Rb2Te2 (P-62m, hexagonal) by r2SCAN+rVV10 → total spin moment 0.00 μB per formula unit
Fe3Co2Si3 (P63/mcm, hexagonal) by r2SCAN → total spin moment 7.30 μB/formula unit
IrVO3 (Pm, monoclinic) by r2SCAN+U (remark: the magnetic order is undecided) → magnetic moment 1.07 μB per formula unit
spinel CdIn2Se4 (Fd-3m, cubic) by HSE06 → magnetic moment 0.00 μB per formula unit
FeCuC (P-1, triclinic) by r2SCAN (remark: the magnetic order is undecided) → total magnetic moment per formula unit 2.69 μB
TbCu4Au (F-43m) by PBEsol (remark: other calculations of this phase find no net moment) → net magnetic moment 5.99 μB per formula unit
Mn2AsPSe8 (P-1) by rVV10 (remark: another spin order may be lower) → net moment per formula unit 4.57 μB
BaIn2Al2 (I4/mmm, tetragonal) by r2SCAN → total magnetic moment per formula unit 0.00 μB
Cs2Sn2O3 (I213) by r2SCAN+rVV10 → total spin moment 0.00 μB/formula unit
CsTl4Br3Cl2 (R-3m, rhombohedral) by r2SCAN → total spin moment per formula unit 0.00 μB
Mg2Hg4Si3Te11 (P1) by r2SCAN → total spin moment 0.00 μB per formula unit
Tl2Mn2O7 (Fd-3m) by r2SCAN+U → total magnetic moment per formula unit 6.00 μB
CaMn2F6 (P-3m1, trigonal) by r2SCAN+U → total spin moment 0.00 μB per formula unit
Li2MgSnGeTe4 (R3m, rhombohedral) by HSEsol → net magnetic moment per f.u. 0.00 μB
Ca2FeMoO6 (Fm-3m, cubic) by HSE06 → net moment per formula unit 0.00 μB
beta-SrBr2 by r2SCAN → total magnetic moment 0.00 μB/formula unit